## Ba2STe [P4/mmm]
DFT-HSE06 results
density: 4.670 g/cm³
mean distance to the nearest neighbour: 3.379 Å
lattice constant a: 4.778 Å
lattice constant c: 6.765 Å
shortest distance from Ba to another atom: 3.379 Å

## Ir2Ru3Cu3 [P-3m1, trigonal], 2/2 SL
DFT-r2SCAN results
density: 13.79 g/cm³
mean distance to the nearest neighbour: 2.588 Å
lattice constant a: 5.362 Å
lattice constant c: 8.493 Å
mean distance from Ru to its 12 nearest neighbours: 2.652 Å
mean distance from Cu to its 12 nearest neighbours: 2.653 Å

## non-crystalline Si25.6Al6.2La3.5Mg3.5O45.3N15.9
r2SCAN+rVV10 results
remark: a learned potential made the glass
density: 3.168 g/cm³
Young's modulus: 111.924 GPa
mean coordination of the cations: 4.373
mean bond length: 1.869 Å
formation energy: -2.538 eV/atom

## Sn4CuIr3Ca2 [P-4m2, tetragonal]
DFT-r2SCAN results
density: 9.23 g/cm³

## ZnCoMn2 [P1, triclinic]
DFT-r2SCAN results
density: 7.38 g/cm³
energy above competing phases: 139 meV/atom
cohesive energy: 3.21 eV/atom
states at Fermi level: 0.52 per eV per atom

## Ga28Ge8Si20Se44 glass
r2SCAN+rVV10 results
remark: a learned potential made the glass
density: 4.38 g/cm³

## CuMn2P2O8 [P-1, triclinic]
r2SCAN+U results
density: 3.93 g/cm³
energy above competing phases: -17 meV/atom

## AuRhSr6Ba2 [Fm-3m, cubic]
DFT-r2SCAN results
density: 3.92 g/cm³

## Rh3InBi2 [P63/mcm]
rev-vdW-DF2 results
density: 11.03 g/cm³
energy above competing phases: 124 meV/atom
states at Fermi level: 0.41 per eV per atom

## ScZr3N [Pm-3m]
DFT-r2SCAN results
density: 5.80 g/cm³
energy above competing phases: 105 meV/atom
cohesive energy: 5.95 eV/atom
states at Fermi level: 0.89 per eV per atom

## Sr4Ca [R-3m, rhombohedral]
DFT-r2SCAN results
density: 2.438 g/cm³
mean distance to the nearest neighbour: 4.047 Å
lattice constant a: 6.722 Å
lattice constant c: 20.39 Å
mean distance from the Ca site to its 8 nearest neighbours: 4.077 Å

## amorphous Ni71Cu20Si9
DFT-r2SCAN results
remark: a learned potential made the glass
density: 8.618 g/cm³
mean coordination: 12.2
mean bond length: 2.481 Å
formation energy: -0.003 eV/atom

## La5Th8PuAm [P3m1]
DFT-r2SCAN results
density: 10.07 g/cm³
energy above competing phases: 29 meV/atom
cohesive energy: 4.84 eV/atom
states at Fermi level: 1.27 per eV per atom

## SnInTi6 [P2_1/m, monoclinic], 2/2 SL
DFT-r2SCAN results
density: 6.018 g/cm³
mean distance to the nearest neighbour: 2.836 Å
lattice constant a: 5.270 Å
lattice constant b: 4.779 Å
lattice constant c: 11.41 Å
β of the conventional cell: 90.04 °

## PdTa2S6 [C2/m, monoclinic]
rev-vdW-DF2 results
density: 6.29 g/cm³
energy above competing phases: -23 meV/atom
states at Fermi level: 0.14 per eV per atom

## ZnIn5S8 [F-43m]
DFT-r2SCAN results
density: 4.68 g/cm³
energy above competing phases: 43 meV/atom
cohesive energy: 3.40 eV/atom
states at Fermi level: 0.20 per eV per atom